We ran PBEsol on rhombohedral LiCaCl3 (R3c) and found that its effective mass of electrons is 0.44 m0.

We ran r2SCAN on LaIr2Sn2 (P21/m) and found that its modulus of rigidity (G) is 25.1 GPa, its Young's modulus E is 70.7 GPa, its Poisson ratio (ν) is 0.41, its theoretical density is 11.3 g cm⁻³, its K is 124 GPa and its universal anisotropy index A^U is 1.0.

When tetragonal CaC2 (I4/mmm) is calculated with HSE06, the formation energy from the elements is -0.01 eV per atom. Experiment gives it a formation enthalpy of -59.8 kJ/mol (C11, 298 K).

When monoclinic K2Ti2O5 (C2/m) is calculated with r²SCAN+rVV10, the modulus of rigidity (G) is 35 GPa and the Young's modulus E is 89 GPa.

We ran strained cells' levels (r²SCAN, without spin-orbit coupling) on tetragonal BaAc2ZnTe5 (I4/mcm) (temperature: 900, bands: hse06, carriers: electrons, doping: 19) and found that its conduction-band deformation potential is 2.1 eV.

When the PtGe2(010) (Pnnm)/Pb2ZrTiO6(110) (I4mm) [perovskite (100)] interface is calculated with r²SCAN+rVV10 (remark: this method failed a lab check: work of separation), the work of interfacial separation is 1.21 J m⁻².

We ran r²SCAN+rVV10 on monoclinic KTa2Te4 (C2/m) and found that its reflectance at 450 nm is 34 %, its reflectance at 550 nm is 32 %, its reflectance at 633 nm is 32 % and its reflectance at 650 nm is 31 %.

We ran r2SCAN on rhombohedral Sr6YSc(BO3)6 (R-3) and found that its electric field gradient Vzz at Sc is 1.71 ×10²¹ V/m², its asymmetry parameter of the electric field gradient at Sc is 0.00, its magnitude of CQ(Sc) is 9.11 MHz, its highest ν_NQR(Sc) is 1.95 MHz, its electric field gradient Vzz at B is 2.68 ×10²¹ V/m² and its asymmetry parameter of the electric field gradient at B is 0.19.

We ran HSE06 on orthorhombic PdNi2AgIn2 (Cmmm) and found that its min. optical phonon freq. at Γ (imag. as negative) is 26.64 1/cm.

We ran r²SCAN+rVV10 on cubic LiAgPo (F-43m) and found that its formation energy from the elements is -0.42 eV per atom.

We ran r2SCAN on hexagonal Cr4InAlC2 (P-6m2) and found that its n(Al 3p) per atom summed over filled states is 2.2, its band center ε_3p − EF of occupied Al states is -3.37 eV, its n(C 2p) per atom summed over filled states is 3.3 and its band center ε_2p − EF of occupied C states is -4.64 eV.

We ran r2SCAN on monoclinic EuCu(SeO3)2 (C2/c) and found that its atomic volume is 14.8 Å3/atom.